Calculated properties

Calculations on Ru3Co3Al2 (P-6m2) with PBEsol (remark: another spin order may be lower) yield a total magnetic moment per formula unit of 4.21 μB.
Calculations on USb2 (P4/nmm) with WC yield a total magnetic moment of 0.00 μB/formula unit.
With r2SCAN, we obtain for RuPt<sub>4</sub>NiAl<sub>4</sub> (Amm2) (remark: another spin order may be lower) a total magnetic moment of 0.62 μB per formula unit.
With r2SCAN, we obtain for BiPuO4 (I41/amd) a total magnetic moment per formula unit of 3.0 μB.
Calculations on Zr<sub>3</sub>Rh<sub>6</sub>Fe<sub>2</sub>Co (C2/m) with PBEsol (remark: not the ground state) yield a total spin moment per formula unit of 4.97 μB.
Calculations on Y<sub>3</sub>ScO<sub>6</sub> (Ibca) with r2SCAN yield a magnetic moment per formula unit of 0.00 μB.
With r2SCAN, we obtain for Li<sub>2</sub>MgCd (Fm-3m) a total magnetic moment per formula unit of 0.00 μB.
Calculations on BaPt<sub>2</sub>Sb<sub>2</sub> (P4/nmm) with r2SCAN+rVV10 yield a magnetic moment of 0.00 μB/formula unit.
Calculations on Ag<sub>3</sub>InGeO<sub>5</sub> (P2<sub>1</sub>/m) with r2SCAN+rVV10 yield a net magnetic moment of 0.00 μB/formula unit.
Calculations on dreyerite (BiVO<sub>4</sub>) with r2SCAN+D4 yield a total magnetic moment of 0.00 μB per formula unit.
With LDA, we obtain for In<sub>3</sub>N (Imm2) a net magnetic moment of 0.00 μB per formula unit.
Calculations on Ni<sub>5</sub>AuAg<sub>2</sub> (Fmm2) with PBEsol (remark: another spin order may be lower) yield a total magnetic moment of 1.95 μB/formula unit.
Calculations on Ca3Pt4Cd8 (Fm-3m) with r2SCAN yield a total magnetic moment per formula unit of 0.00 μB.
Calculations on mitscherlichite (K<sub>2</sub>CuCl<sub>4</sub>·2H<sub>2</sub>O) with r2SCAN+rVV10 (remark: the magnetic order is undecided) yield a total magnetic moment per formula unit of 1.00 μB.
With HSE06, we obtain for CdZn<sub>3</sub>Si<sub>4</sub>As<sub>8</sub> (P1) a total spin moment of 0.00 μB/formula unit.
Calculations on Cs<sub>2</sub>CuAlCl<sub>6</sub> (I-42m) with PBE yield a net moment of 0.00 μB/formula unit.
Calculations on Al<sub>2</sub>VO<sub>5</sub> (Cmcm) with HSE06 (remark: the magnetic order is undecided) yield a magnetic moment of 1.00 μB per formula unit.
Calculations on Hf<sub>3</sub>Co<sub>3</sub>GeSi<sub>2</sub> (P-6) with WC yield a magnetic moment of 0.15 μB/formula unit.
Calculations on BaSrSbH (Cmcm) with HSE06 yield a net magnetic moment per f.u. of 0.00 μ_B.
With HSE06, we obtain for Co<sub>6</sub>ZnGaSi<sub>4</sub> (P6/mmm) (remark: doubtful: the cells may be in different spin or electronic states, so their differences needn't come from the stated change; another spin order may be lower) a net moment of 3.11 μB/formula unit.
With r2SCAN, we obtain for AlRhZrO5 (Cc) a magnetic moment of 0.00 μB/formula unit.
With r2SCAN, we obtain for K4AmO4 (C2/m) a total spin moment of 5.00 μB per formula unit.
With r2SCAN+rVV10, we obtain for K<sub>4</sub>ZnBi<sub>2</sub> (R-3m) a total magnetic moment of 0.00 μB/formula unit.
Calculations on ErPdSb (F-43m) with PBEsol (remark: doubtful: the run may have ended in a false, metastable or unconverged electronic or spin state; other calculations of this phase find no net moment) yield a total spin moment of 2.69 μB/formula unit.
With rMS-RPBEl, we obtain for MnFe<sub>4</sub>Pt<sub>3</sub>Ni<sub>4</sub> (Pmmm) (remark: another spin order may be lower) a net magnetic moment of 20.24 μB per formula unit.
Calculations on BeB<sub>2</sub>C<sub>2</sub> (P-4n2) with r2SCAN yield a total spin moment of 0.00 μB/formula unit.
With r2SCAN, we obtain for MgSO4 (R-3c) a total magnetic moment of 0.00 μB per formula unit.
With r2SCAN+D4, we obtain for HfSiSe (P4/nmm) a net magnetic moment per f.u. of 0.00 μ_B.
With PBE+U, we obtain for Gd2Ru7Tl2In14 (Cmmm) (remark: another spin order may be lower) a total magnetic moment of 14.37 μB per formula unit.
With PBE+U, we obtain for Eu<sub>2</sub>Bi<sub>2</sub>O<sub>5</sub> (P2<sub>1</sub>/c) (remark: another spin order may be lower) a magnetic moment of 14.00 μB per formula unit.
Calculations on Y<sub>2</sub>S<sub>3</sub> (R-3m) with r2SCAN+D4 yield a magnetic moment per formula unit of 0.00 μB.
With r2SCAN, we obtain for GeSi<sub>7</sub> (R3m) a net magnetic moment per f.u. of 0.00 μ_B.